According to r2SCAN+rVV10 shifted to the HSE06 gap, C₁₄H₁₄N₂O₄Zn in P1̄, triclinic has a threshold energy for direct absorption of 1 per micrometer of 3.92 eV, a calculated onset–gap separation (E_onset − E_gap) of 0.16 eV, a threshold energy for direct absorption of 10 per micrometer of 4.75 eV, an α_dir(589 nm) of 0.00 per μm and an ideal solar conversion efficiency of a 0.5 micron thick PV cell without phonon-assisted absorption of 0.1 %.
According to r2SCAN shifted to the HSE06 gap, AgO₅PTi in C2/c, monoclinic has a threshold energy for direct absorption of 1 per micrometer of 3.16 eV, a calculated onset–gap separation (E_onset − E_gap) of 0.09 eV, a threshold energy for direct absorption of 10 per micrometer of 3.34 eV, an α_dir(589 nm) of 0.00 per μm and an ideal solar conversion efficiency of a 0.5 micron thick PV cell without phonon-assisted absorption of 3.0 %.
At the r2SCAN shifted to the HSE06 gap level, EuNaO₇P₂ in P2₁/c, monoclinic shows a threshold energy for direct absorption of 1 per micrometer of 3.00 eV, a calculated onset–gap separation (E_onset − E_gap) of 0.07 eV, a threshold energy for direct absorption of 10 per micrometer of 3.03 eV, an α_dir(589 nm) of 0.00 per μm and an ideal solar conversion efficiency of a 0.5 micron thick PV cell without phonon-assisted absorption of 4.5 %.
At the r2SCAN+rVV10 shifted to the HSE06 gap level, Ba2SeF2 in Fddd shows a threshold energy for direct absorption of 1 per micrometer of 4.17 eV, a calculated onset–gap separation (E_onset − E_gap) of 0.53 eV, a threshold energy for direct absorption of 10 per micrometer of 4.44 eV, an α_dir(589 nm) of 0.00 per μm and an ideal solar conversion efficiency of a 0.5 micron thick PV cell without phonon-assisted absorption of 0.0 %.
At the r2SCAN+rVV10 shifted to the HSE06 gap level, C₁₅H₁₃ClN₂S in P1̄, triclinic shows a threshold energy for direct absorption of 1 per micrometer of 3.69 eV, a calculated onset–gap separation (E_onset − E_gap) of 0.06 eV, a threshold energy for direct absorption of 10 per micrometer of 3.87 eV, an α_dir(589 nm) of 0.00 per μm and an ideal solar conversion efficiency of a 0.5 micron thick PV cell without phonon-assisted absorption of 0.6 %.
At the r2SCAN shifted to the HSE06 gap + spin-orbit coupling level, Fr2PtH4 in I4/mmm shows a threshold energy for direct absorption of 1 per micrometer of 3.09 eV, a calculated onset–gap separation (E_onset − E_gap) of 0.15 eV, a threshold energy for direct absorption of 10 per micrometer of 4.11 eV, an α_dir(589 nm) of 0.00 per μm and an ideal solar conversion efficiency of a 0.5 micron thick PV cell without phonon-assisted absorption of 3.2 %.
At the r2SCAN shifted to the HSE06 gap + spin-orbit coupling level, PaO(AsO4) in C2/c shows a threshold energy for direct absorption of 1 per micrometer of 5.20 eV, a calculated onset–gap separation (E_onset − E_gap) of 0.45 eV, a threshold energy for direct absorption of 10 per micrometer of 5.85 eV, an α_dir(589 nm) of 0.00 per μm and an ideal solar conversion efficiency of a 0.5 micron thick PV cell without phonon-assisted absorption of 0.0 %.
According to r2SCAN shifted to the HSE06 gap, K4Cm2(CO3)3F4 in C2 has a threshold energy for direct absorption of 1 per micrometer of 6.22 eV, a calculated onset–gap separation (E_onset − E_gap) of 0.07 eV, a threshold energy for direct absorption of 10 per micrometer of 6.58 eV, an α_dir(589 nm) of 0.00 per μm and an ideal solar conversion efficiency of a 0.5 micron thick PV cell without phonon-assisted absorption of 0.0 %.
At the r2SCAN+rVV10 shifted to the HSE06 gap level, CsLiB2Cl8 in R-3 shows a threshold energy for direct absorption of 1 per micrometer of 7.74 eV, a calculated onset–gap separation (E_onset − E_gap) of 0.04 eV, a threshold energy for direct absorption of 10 per micrometer of 8.00 eV, an α_dir(589 nm) of 0.00 per μm and an ideal solar conversion efficiency of a 0.5 micron thick PV cell without phonon-assisted absorption of 0.0 %.
At the r2SCAN+U+rVV10 shifted to the HSE06 gap level, MnPO₃F·2H₂O in P1̄, triclinic shows a threshold energy for direct absorption of 1 per micrometer of 6.47 eV, a calculated onset–gap separation (E_onset − E_gap) of 1.09 eV, a threshold energy for direct absorption of 10 per micrometer of 8.31 eV, an α_dir(589 nm) of 0.00 per μm and an ideal solar conversion efficiency of a 0.5 micron thick PV cell without phonon-assisted absorption of 0.0 %.
At the r2SCAN+rVV10 shifted to the HSE06 gap level, K3Ac3NpS8 in R-3m shows a threshold energy for direct absorption of 1 per micrometer of 3.71 eV, a calculated onset–gap separation (E_onset − E_gap) of 0.76 eV, a threshold energy for direct absorption of 10 per micrometer of 4.03 eV, an α_dir(589 nm) of 0.00 per μm and an ideal solar conversion efficiency of a 0.5 micron thick PV cell without phonon-assisted absorption of 1.1 %.
According to r2SCAN shifted to the HSE06 gap, O₇Sb₂Sr₂ in Imma, orthorhombic has a threshold energy for direct absorption of 1 per micrometer of 3.94 eV, a calculated onset–gap separation (E_onset − E_gap) of 0.60 eV, a threshold energy for direct absorption of 10 per micrometer of 5.21 eV, an α_dir(589 nm) of 0.00 per μm and an ideal solar conversion efficiency of a 0.5 micron thick PV cell without phonon-assisted absorption of 0.1 %.
According to r2SCAN+U+rVV10 shifted to the HSE06 gap, RbCdMnCl5 in C2/c has a threshold energy for direct absorption of 1 per micrometer of 4.75 eV, a calculated onset–gap separation (E_onset − E_gap) of 0.23 eV, a threshold energy for direct absorption of 10 per micrometer of 5.41 eV, an α_dir(589 nm) of 0.00 per μm and an ideal solar conversion efficiency of a 0.5 micron thick PV cell without phonon-assisted absorption of 0.0 %.
At the r2SCAN+rVV10 shifted to the HSE06 gap level, AgAlBrCl₃ in P1, triclinic shows a threshold energy for direct absorption of 1 per micrometer of 5.16 eV, a calculated onset–gap separation (E_onset − E_gap) of 0.29 eV, a threshold energy for direct absorption of 10 per micrometer of 6.21 eV, an α_dir(589 nm) of 0.00 per μm and an ideal solar conversion efficiency of a 0.5 micron thick PV cell without phonon-assisted absorption of 0.0 %.
According to r2SCAN shifted to the HSE06 gap, Na2Be2Si3O9 in Pnma has a threshold energy for direct absorption of 1 per micrometer of 7.54 eV, a calculated onset–gap separation (E_onset − E_gap) of 1.12 eV, a threshold energy for direct absorption of 10 per micrometer of 8.35 eV, an α_dir(589 nm) of 0.00 per μm and an ideal solar conversion efficiency of a 0.5 micron thick PV cell without phonon-assisted absorption of 0.0 %.
At the r2SCAN+U shifted to the HSE06 gap level, CaF₁₀Mn₂ in C2, monoclinic shows a threshold energy for direct absorption of 1 per micrometer of 4.60 eV, a calculated onset–gap separation (E_onset − E_gap) of 0.58 eV, a threshold energy for direct absorption of 10 per micrometer of 5.19 eV, an α_dir(589 nm) of 0.00 per μm and an ideal solar conversion efficiency of a 0.5 micron thick PV cell without phonon-assisted absorption of 0.0 %.